DFT results

Formula & Space group & Functional & Result \\
\hline
monoclinic AuBaSb$_3$ & P2$_1$/m, no. 11 & r²SCAN+rVV10 & imaginary part of the interband dielectric function at 3 eV 15; imaginary part of the interband dielectric function at 5 eV 6.7 \\
tetragonal Sn$_2$GaCa$_2$ & P4/mbm, no. 127 & r²SCAN & imaginary part of the interband dielectric function at 0.5 eV 57; imaginary part of the interband dielectric function at 0.75 eV 48; imaginary part of the interband dielectric function at 1 eV 39; imaginary part of the interband dielectric function at 1.25 eV 22; imaginary part of the interband dielectric function at 1.5 eV 16; imaginary part of the interband dielectric function at 2 eV 19 \\